DFT results

According to r2SCAN, Sc₄Ni₃ intermetallic (C2/m, No. 12) has an imaginary part of the interband dielectric function at 3 eV of 13 and an imaginary part of the interband dielectric function at 5 eV of 6.4.
According to r2SCAN, SrAg₆Au₆ intermetallic (Immm, No. 71) has an imaginary part of the interband dielectric function at 0.5 eV of 100, an imaginary part of the interband dielectric function at 0.75 eV of 44, an imaginary part of the interband dielectric function at 1 eV of 35, an imaginary part of the interband dielectric function at 1.25 eV of 21, an imaginary part of the interband dielectric function at 1.5 eV of 14 and an imaginary part of the interband dielectric function at 2 eV of 7.0.
According to r2SCAN, LaNi4ZnGa2 (R-3m) has an imaginary part of the interband dielectric function at 0.5 eV of 89, an imaginary part of the interband dielectric function at 0.75 eV of 52, an imaginary part of the interband dielectric function at 1 eV of 41, an imaginary part of the interband dielectric function at 1.25 eV of 32, an imaginary part of the interband dielectric function at 1.5 eV of 21 and an imaginary part of the interband dielectric function at 2 eV of 16.
According to r2SCAN, YbAu₂In intermetallic (Fm3̄m, No. 225) has an imaginary part of the interband dielectric function at 3 eV of 3.0 and an imaginary part of the interband dielectric function at 5 eV of 6.9.
At the r2SCAN level, SrPdAl3 (I4mm) shows an imaginary part of the interband dielectric function at 3 eV of 9.5 and an imaginary part of the interband dielectric function at 5 eV of 4.6.
At the r2SCAN level, MnPt4Cu4 (I4/mmm) shows an imaginary part of the interband dielectric function at 3 eV of 14 and an imaginary part of the interband dielectric function at 5 eV of 5.8.
At the r2SCAN level, CoIrSb₂ (cobalt iridium antimonide) (P3̄m1, No. 164) shows an imaginary part of the interband dielectric function at 0.5 eV of 80, an imaginary part of the interband dielectric function at 0.75 eV of 47, an imaginary part of the interband dielectric function at 1 eV of 30, an imaginary part of the interband dielectric function at 1.25 eV of 24, an imaginary part of the interband dielectric function at 1.5 eV of 19 and an imaginary part of the interband dielectric function at 2 eV of 14.
At the r2SCAN level, Sr2Zn4GaSn3 (P-4m2) shows an imaginary part of the interband dielectric function at 0.5 eV of 39, an imaginary part of the interband dielectric function at 0.75 eV of 19, an imaginary part of the interband dielectric function at 1 eV of 13, an imaginary part of the interband dielectric function at 1.25 eV of 11, an imaginary part of the interband dielectric function at 1.5 eV of 17 and an imaginary part of the interband dielectric function at 2 eV of 22.
At the r2SCAN level, ZrNb5C5 (C2/m) shows an imaginary part of the interband dielectric function at 3 eV of 13 and an imaginary part of the interband dielectric function at 5 eV of 12.
According to r2SCAN, MgAg6Al2 (P42/mnm) has an imaginary part of the interband dielectric function at 0.5 eV of 95, an imaginary part of the interband dielectric function at 0.75 eV of 41, an imaginary part of the interband dielectric function at 1 eV of 20, an imaginary part of the interband dielectric function at 1.25 eV of 12, an imaginary part of the interband dielectric function at 1.5 eV of 10 and an imaginary part of the interband dielectric function at 2 eV of 16.
According to r2SCAN, NdPt₃B (neodymium platinum boride) (P4mm, No. 99) has an imaginary part of the interband dielectric function at 0.5 eV of 10, an imaginary part of the interband dielectric function at 0.75 eV of 20, an imaginary part of the interband dielectric function at 1 eV of 34, an imaginary part of the interband dielectric function at 1.25 eV of 38, an imaginary part of the interband dielectric function at 1.5 eV of 36 and an imaginary part of the interband dielectric function at 2 eV of 35.
According to r2SCAN, Ca₂FeAuN (calcium iron gold nitride) (P4/mmm, No. 123) has an imaginary part of the interband dielectric function at 0.5 eV of 15, an imaginary part of the interband dielectric function at 0.75 eV of 7.8, an imaginary part of the interband dielectric function at 1 eV of 10, an imaginary part of the interband dielectric function at 1.25 eV of 11, an imaginary part of the interband dielectric function at 1.5 eV of 13 and an imaginary part of the interband dielectric function at 2 eV of 14.
According to r2SCAN, MgPt₂Zn₂Ga₂ intermetallic (R3̄m, No. 166) has an imaginary part of the interband dielectric function at 3 eV of 11 and an imaginary part of the interband dielectric function at 5 eV of 5.9.
According to r2SCAN, CaMg2Ir (Pnma) has an imaginary part of the interband dielectric function at 0.5 eV of 51, an imaginary part of the interband dielectric function at 0.75 eV of 40, an imaginary part of the interband dielectric function at 1 eV of 38, an imaginary part of the interband dielectric function at 1.25 eV of 30, an imaginary part of the interband dielectric function at 1.5 eV of 19 and an imaginary part of the interband dielectric function at 2 eV of 15.
At the r2SCAN level, La₂PdAu₃Al₄ intermetallic (P4̄m2, No. 115) shows an imaginary part of the interband dielectric function at 3 eV of 6.4 and an imaginary part of the interband dielectric function at 5 eV of 8.2.
According to r2SCAN, NbZnGa intermetallic (P4/nmm, No. 129) has an imaginary part of the interband dielectric function at 0.5 eV of 46, an imaginary part of the interband dielectric function at 0.75 eV of 36, an imaginary part of the interband dielectric function at 1 eV of 36, an imaginary part of the interband dielectric function at 1.25 eV of 29, an imaginary part of the interband dielectric function at 1.5 eV of 26 and an imaginary part of the interband dielectric function at 2 eV of 21.